Calculated properties

Ir2Al2Ge (space group P-3m1) by HISS -> minimum optical phonon frequency ω_min at the Γ point (imaginary modes negative) 126.9 cm-1
MgPu2O8 (space group #12) by r2SCAN meta-GGA -> mh* (∥ b) 4.6 m₀, [101] hole mass 10 m₀
Ag7PS6 (space group #198), sulfur self-interstitial, in the growth environment that most promotes this defect by r²SCAN with HSE06 band edges (remark: further charges may be stable) -> defect formation energy ΔHD,q (q = +1, EF = EV) 0.22 eV, defect formation energy ΔHD,q (q = 0, EF = EV) 1.05 eV, defect formation energy ΔHD,q (q = -2, EF = EV) 4.88 eV
K5BaNb6O18 (space group #71) by r2SCAN meta-GGA -> net magnetization 0.00 μB/atom
Mg8Pd2Si (space group #12) by r2SCAN meta-GGA -> stiffness coefficient c46 -0.6 GPa
niobium oxytrifluoride (NbOF3) (space group #136) by r²SCAN+rVV10 -> electron DOS effective mass 2.6 m₀, 300 K effective density of conduction-band states NC 1.1e+20 per cm³, energy offset of the second conduction band from the first 0.00 eV, effective mass (holes) 1.6 m₀, density of states effective mass of holes 15 m₀, effective density of states for holes at T = 300 K 1.4e+21 per cm³
MgMnF4 (space group #15) by r²SCAN+U -> energy above the convex hull 38 meV/atom, density ρ 3.76 g/cc
RuCu3Al2 (space group #65) by r²SCAN+rVV10 -> ΔEf -0.23 eV/atom